DFT results

| Compound | Space group | Case | Method | Remark | Result | experimental value |
|---|---|---|---|---|---|---|
| Hf3FeRu4 | P4/mmm | - | r2SCAN | - | resistivity times mean free path along worst axis 22.9 ×10⁻¹⁶ Ω m²; spin polarisation of current 4 % | - |
| LaCu2InO4 | P-3m1 | - | vdW-DF-C09 | - | elastic constant C33 240.0 GPa; elastic constant C44 7.72 GPa; Poisson's ratio (Hill average) 0.412; longitudinal speed of sound in a polycrystal 5.030 km/s; transverse speed of sound in a polycrystal 1.944 km/s; elastic Debye temperature 260.0 K | - |
| La-Ni-Cu compound La3Ni2Cu4 | C2/m | - | r2SCAN | - | permittivity at 633 nm (ε1) -4.2; permittivity at 633 nm (ε2) 18 | - |
| CdGeN2 | Pna21 | interstitial N | HSE06 | further charges may be stable | transition level above valence band (+3/+2) 0.50 eV; transition level below conduction band (+3/+2) 1.77 eV; transition level above valence band (+2/+1) 0.98 eV; transition level below conduction band (+2/+1) 1.29 eV; transition level above valence band (+1/0) 1.77 eV; transition level below conduction band (+1/0) 0.49 eV | - |
| indium chromium tungsten oxide InCrWO6 | P-31c | - | r²SCAN+U | - | field gradient Vzz (In) -0.67 ×10²¹ V/m²; field gradient's asymmetry (In) 0.00; quadrupole coupling size (In) 12.5 MHz; highest NQR line (In) 2.09 MHz; field gradient Vzz (Cr) -0.30 ×10²¹ V/m²; field gradient's asymmetry (Cr) 0.00 | - |
| Mg-In-Bi compound MgIn4Bi | Cmcm | - | r2SCAN | - | theoretical band gap with spin-orbit coupling 0.00 eV | - |
| Pt5InSi | P4/mmm | - | r2SCAN | - | highest mode slope 3.4 cm-1/GPa; highest mode Gruneisen parameter 2.03; least Gruneisen parameter of modes from 50 cm-1 2.03; bulk modulus 221 GPa | - |
| RbBF4 | Pnma | - | GW (G0W0 from r²SCAN) | - | theoretical band gap 13.46 eV | - |
| tantalum tin oxide Ta2SnO6 | C2/m | (110) face, 14.1 Å film | HSE06 | - | mean distance to the nearest neighbour 1.899 Å; distance between the film's outermost nuclei 12.68 Å; shortest distance between two atoms 1.817 Å | - |
| MnCoAl2 | P4/mmm | - | r2SCAN | - | volume 12.4 Å³ per atom | - |
| film of cubic NbRuSb(110) on cuprite Cu2O(110) | - | - | r²SCAN+rVV10 | - | shortest distance across 2.08 Å | - |
| Heusler Pd2TiAl | Fm-3m | - | r2SCAN | - | interband ε2 (3 eV) 8.3; interband ε2 (5 eV) 9.3 | - |
| manganese aluminum silicide Mn2AlSi | Pmmm | - | r2SCAN | - | quadrupole coupling size (Al) 7.25 MHz; highest NQR line (Al) 2.10 MHz; field gradient Vzz (Si) 2.76 ×10²¹ V/m²; field gradient's asymmetry (Si) 0.88 | - |
| barium calcium phosphide Ba2CaP2 | Cmcm | - | r²SCAN+rVV10 | - | volume 33.0 Å³ per atom | - |
| amorphous Ta85Si15 oxide | - | - | r²SCAN with HSE06's shift | a learned potential made the glass | theoretical Tauc gap 4.702 eV; refractive index at 633 nm 2.034 | - |
| Zn2TaN3 | Cmc21 | self-trapped electron | r2SCAN | no self-trapped carrier was found | trapping energy 0.00 eV | - |
| Ac-Mg-Ga compound Ac2MgGa7 | P-4m2 | - | r2SCAN | - | volume 22.0 Å³ per atom | - |
| MgAl2O4 | R-3m | - | r2SCAN | - | electronic permittivity by r2SCAN 2.93 | MgAl2O4 (Fd-3m): electronic permittivity = 3 (square of refractive index) |
| magnesium indium nitride Mg4In2N | I4_1/amd | - | r2SCAN | - | plasma energy 3.8 eV; root mean square Fermi speed 0.84 ×10⁶ m/s; coupling weighted logarithmic mean phonon energy 18 meV; coupling weighted root mean square phonon energy 26 meV; lambda times mean square phonon energy 110 meV²; phonon energy below which half of lambda lies 18 meV | - |
| erbium bismuth chloride ErBiCl6 | C2 | - | r²SCAN+rVV10 | 4f moments left out | net moment 0.00 μB per atom | - |
| ordered Mg0.5Zn0.5S | Pmc2_1 | S_{i} defect, in the growth that favours it most | r²SCAN with HSE06 band edges | - | formation energy with Fermi level at valence band top (charge +2) 0.53 eV; formation energy with Fermi level at valence band top (charge +1) 0.67 eV; formation energy with Fermi level at valence band top (charge 0) 1.24 eV; formation energy with Fermi level at valence band top (charge -1) 4.46 eV; formation energy with Fermi level at valence band top (charge -2) 7.30 eV | - |
| copper aluminum chloride Cu2AlCl6 | P-1 | - | r²SCAN+U+rVV10 | - | net moment 0.11 μB per atom | - |
| Ca2Pt3GeSi4 | P-4m2 | - | r2SCAN | - | colour CIELAB (L*) 79; colour CIELAB (a*) 0.00; colour CIELAB (b*) 8; colour CIELAB (C*) 8 | - |
| C18H12N2O2 | P-1 | - | r²SCAN+rVV10 | - | theoretical band gap 3.12 eV | - |
| Ga3AlN4 | Cm | Ni on Ga's site, site 2a at 0 0 0 | r²SCAN with HSE06 band edges | further charges may be stable | transition level above valence band (0/-1) 2.25 eV; transition level below conduction band (0/-1) 1.48 eV | - |
| Ti3C | Cmmm | - | optPBE-vdW | - | theoretical band gap 0.00 eV | - |
| niobium oxide NbO | Pm-3m | - | linear response in r²SCAN | - | electron-phonon coupling λ 0.52 | - |
| silver americium fluoride Ag3AmF8 | C2/m | - | r2SCAN | - | electrons per atom (filled shells, Ag 4d) 9.7; band centre from the valence band top (filled shells, Ag 4d) -1.53 eV; electrons per atom (filled shells, Am 6d) 1.0; band centre from the valence band top (filled shells, Am 6d) -5.04 eV; electrons per atom (filled shells, Am 5f) 5.8; band centre from the valence band top (filled shells, Am 5f) -1.74 eV | - |
| C8H12CuN2O8S2 | P2_1/c | - | HSE06 | - | sizes of the largest moments within atomic spheres (Cu) 0.75 μB | - |
| C9H13EuN4O9 | P-1 | - | r²SCAN+rVV10 | - | log moment slope with log volume 0.17; hydrostatic bulk modulus 29.3 GPa | - |
| rock-salt ScN | Fm-3m | at 300 K | r2SCAN | - | cubic forces at classical thermal displacements percent of harmonic 10; four phonon percent of heat carrying phonons scattering 5; tunnelling percent of conductivity 0.00 | - |
| NbSeCl3 | P2/c | electrons | HSE06 with spin–orbit coupling | - | Seebeck coefficient at 900 K (doping 1e+18 per cm³) -720 μV/K; Seebeck coefficient at 900 K (doping 1e+19 per cm³) -522 μV/K; Seebeck coefficient at 900 K (doping 1e+20 per cm³) -324 μV/K; Seebeck coefficient at 900 K (doping 1e+21 per cm³) -131 μV/K | - |